La2Mg2Co (P4/mmm) by r²SCAN => quadrupole coupling size (Co) 122 MHz, highest NQR line (Co) 26.2 MHz
strontium nickel platinum oxide Sr₃NiPtO₆ (No. 167) by r2SCAN+U => quadrupole coupling size (Ni) 20.2 MHz, highest NQR line (Ni) 10.1 MHz, field gradient Vzz (O) 10.1 ×10²¹ V/m², field gradient's asymmetry (O) 0.54, quadrupole coupling size (O) 6.26 MHz, highest NQR line (O) 1.79 MHz